DFT results

r2SCAN meta-GGA gives IrRu3Sc4 (I4/mmm, tetragonal) a minimum scandium–ruthenium bond distance d_min of 2.76 angstrom and a minimum scandium–iridium bond distance d_min of 2.78 angstrom. r2SCAN shifted to the HSE06 gap gives K2HF (R-3m) a RI (long-wavelength limit) of 1.49, a high-frequency dielectric constant ε_∞ of 2.22, a real refractive index (589 nm) of 1.51, a long-wavelength refractive-index anisotropy of 0.002, a birefringence Δn at 589 nm of 0.003 and a V_d of 33. r2SCAN, calibrated predicts that Sn(BF4)2 (I4/m) has a tin-119 chemical isomer shift of 4.88 mm/s. r2SCAN+rVV10 gives melt-quenched amorphous Zn0.56Si0.3Sn0.14Ox (remark: a learned potential made the glass; this method failed its lab check; its conductivities tend to be low) an Allen–Feldman thermal conductivity κ_AF at T = 600 K of 0.782 W/(m K). a thermal average over PBEsol's bands (fitted to HSE06's) gives LiO3Sb (R-3, rhombohedral) a hole conductivity effective mass (HSE06 bands) of 5.368 m_0. r2SCAN+rVV10 gives C4H14CoN2O6P2 (C2/c, monoclinic) a theoretical VBM–CBM gap of 2.52 eV. r2SCAN meta-GGA predicts that CaGeNi4P2 (P4/mmm, tetragonal) has an imaginary part of the interband dielectric function at 3 eV of 9.4 and an imaginary part of the interband dielectric function at 5 eV of 7.2. r2SCAN meta-GGA gives La6O12W (R-3, rhombohedral) a binding energy per atom relative to free atoms (SOC included) of 6.91 eV per atom.